Computed values

With r2SCAN+rVV10, we obtain for the tetragonal Sn (100)/α-Ge3N4 (10-10) interface (remark: this method failed a lab check: work of separation) a separation work of 1.78 J/m^2.
With r2SCAN+rVV10, we obtain for the hexagonal C (0001)/fcc Cu (110) interface, fit 4 a separation work of 0.537 J/m^2, a shortest distance across the interface of 2.45 Å and a work function difference (C minus Cu) of -0.0965 eV.
With r2SCAN+rVV10, we obtain for the tetragonal Dy2O2Te (101)/TiO2 (110) [P4_2/mnm] interface a separation work of 1.00 J/m^2, a shortest distance across the interface of 2.28 Å and an interfacial dipole energy of -1.70 eV.
Calculations on the cubic CsPbF3 (100)/trigonal SnSe2 (0001) interface with r2SCAN+rVV10 yield a separation work of 0.23 J/m^2, a shortest distance across the interface of 3.63 Å and an interfacial dipole energy of -1.52 eV.
With r2SCAN+rVV10, we obtain for the bcc Li (110)/hexagonal AuSn (10-10) interface, fit 4 a separation work of 1.98 J/m^2, a shortest distance across the interface of 2.47 Å and a work function difference (Li minus AuSn) of -1.01 eV.
Calculations on the tetragonal InGaAs2 (100) [zincblende (110)]/tetragonal ZnSnAs2 (110) interface with r2SCAN+rVV10 yield a separation work of 1.57 J/m^2, a minimum film–substrate interatomic distance of 2.43 Å and a dipole at the interface of 0.06 eV.
Calculations on the TaN (10-11) [P-62m]/c-BN (110) interface with r2SCAN+rVV10 (remark: this method failed a lab check: work of separation) yield a separation work of 1.71 J/m^2.
With r2SCAN+rVV10, we obtain for the cubic Rb2S (110)/hexagonal ZnO (11-20) interface, fit 2 a separation work of 0.876 J/m^2, a shortest distance across the interface of 2.26 Å and an interfacial dipole energy of -1.42 eV.
Calculations on the orthorhombic GeSe (100)/orthorhombic MgTe2O5 (010) interface with r2SCAN+rVV10 yield a separation work of 0.365 J/m^2, a shortest distance across the interface of 2.65 Å and an interfacial dipole energy of 0.0732 eV.
Calculations on the fcc Pt (111)/trigonal SrZn2P2 (0001) interface with r2SCAN+rVV10 (remark: this method failed a lab check: work of separation) yield a separation work of 2.21 J/m^2.
Calculations on the orthorhombic PtF4 (100)/orthorhombic LaFeO3 (110) interface with r2SCAN+rVV10 yield a separation work of 2.29 J/m^2, a shortest distance across the interface of 1.93 Å and an interfacial dipole energy of 5.21 eV.
Calculations on Fm-3m KCl(100) on I4/mmm CaO2(001) with r2SCAN+rVV10 yield a separation work of 0.31 J/m^2, a shortest distance across the interface of 2.69 Å and an interfacial dipole energy of -0.20 eV.
With r2SCAN+rVV10, we obtain for the B2 TiRe (110)/rock-salt MgO (100) interface (remark: this method failed a lab check: work of separation) a separation work of 1.08 J/m^2.
Calculations on the tetragonal Bi2O2Se (103)/tetragonal InGaAs2 (112) [zincblende (110)] interface with r2SCAN+rVV10 yield a separation work of 0.848 J/m^2, a shortest distance across the interface of 1.89 Å and an interfacial dipole energy of -0.316 eV.
With r2SCAN+rVV10, we obtain for the orthorhombic KNbO3 (010)/tetragonal InGaSb2 (100) [zincblende (110)] interface a separation work of 0.49 J/m^2, a shortest distance across the interface of 1.85 Å and an interfacial dipole energy of -0.79 eV.
With r2SCAN+rVV10, we obtain for the monoclinic InGa3N4 (010) [wurtzite (11-20)]/orthorhombic Ag2SO4 (001) interface a separation work of 1.25 J/m^2, a shortest distance across the interface of 1.95 Å and an interfacial dipole energy of 0.18 eV.
With r2SCAN+rVV10, we obtain for the orthorhombic Sc2S3 (001)/cubic Bi2Sn2O7 (110) interface a separation work of 0.812 J/m^2, a shortest distance across the interface of 2.06 Å and an interfacial dipole energy of -0.0179 eV.
With r2SCAN+rVV10, we obtain for the tetragonal Bi2O2Te (103)/cubic InP (110) interface a separation work of 0.683 J/m^2 and a shortest distance across the interface of 2.22 Å.
Calculations on the hexagonal AuSn (10-10)/perovskite CaSnO3 (010) interface with r2SCAN+rVV10 (remark: this method failed a lab check: work of separation) yield a separation work of 1.14 J/m^2.
With r2SCAN+rVV10, we obtain for the cubic Fe (110)/wurtzite-derived Mg2PN3 (100) interface (remark: this method failed a lab check: work of separation) a separation work of 1.60 J/m^2.
Calculations on the interface between K (110) and C-terminated MoC (0001) (tungsten carbide structure) with r2SCAN+rVV10 yield an ideal work of separation (W_sep) of 1.74 J/m^2, a work of adhesion (limited to the metal's work of cohesion) of 0.265 J/m^2, a contact angle θ of 0 ° and a vertical distance across the interface of 2.17 Å.
Calculations on the tetragonal Hg2GeSe4 (001)/rhombohedral BaTiO3 (11-20) interface with r2SCAN+rVV10 yield a separation work of 0.47 J/m^2, a shortest distance across the interface of 2.28 Å and an interfacial dipole energy of 0.25 eV.
With r2SCAN+rVV10, we obtain for the interface between TiN (001) and LaAlO3 (10−14) (rhombohedral perovskite structure) (remark: this method failed a lab check: a work of adhesion's change between two substrates) an ideal work of separation (W_sep) of 1.17 J/m^2, a work of adhesion (limited to the metal's work of cohesion) of 1.17 J/m^2 and a contact angle θ of 110 °.
With r2SCAN+rVV10, we obtain for the rock-salt LiF (100)/hexagonal LiO (10-10) interface a separation work of 0.392 J/m^2, a shortest distance across the interface of 1.85 Å and an interfacial dipole energy of 0.159 eV.
Calculations on the D03 LaMg3 (111)/hexagonal MoS2 (0001) interface with r2SCAN+rVV10 (remark: this method failed a lab check: work of separation) yield a separation work of 1.24 J/m^2.
With r2SCAN+rVV10, we obtain for Im-3m Na(110) on Pnma ZrGe(001) a separation work of 1.02 J/m^2, a shortest distance across the interface of 2.92 Å and a work function difference (Na minus ZrGe) of -0.935 eV.
With r2SCAN+rVV10, we obtain for the orthorhombic GeSe (001)/orthorhombic ZnGeN2 (010) interface a separation work of 0.685 J/m^2, a shortest distance across the interface of 1.96 Å and an interfacial dipole energy of -0.281 eV.
With r2SCAN+rVV10, we obtain for the interface between Rh (001) and ZnF2 (100) (rutile structure) (remark: this method failed a lab check: a work of adhesion's change between two substrates) an ideal work of separation (W_sep) of 0.86 J/m^2, a work of adhesion (limited to the metal's work of cohesion) of 0.86 J/m^2 and a contact angle θ of 136 °.
Calculations on the tetragonal ZnGeAs2 (110)/cubic GaAs (110) interface with r2SCAN+rVV10 yield a separation work of 1.67 J/m^2, a shortest distance across the interface of 2.42 Å and an interfacial dipole energy of 0.0766 eV.
With r2SCAN+rVV10, we obtain for P63/mmc BaNiO3(11-20) on Fm-3m KBr(100) a separation work of 0.637 J/m^2, a shortest distance across the interface of 2.62 Å and an interfacial dipole energy of 0.271 eV.
With r2SCAN+rVV10, we obtain for Fm-3m BaF2(111) on R3m KBrO3(11-20) a separation work of 0.431 J/m^2, a shortest distance across the interface of 2.64 Å and an interfacial dipole energy of -0.262 eV.
Calculations on the body-centered tetragonal In (101)/monoclinic Ni3Sn4 (001) interface, fit 2 with r2SCAN+rVV10 yield a separation work of 1.46 J/m^2, a shortest distance across the interface of 2.69 Å and a work function difference (In minus Ni3Sn4) of -0.422 eV.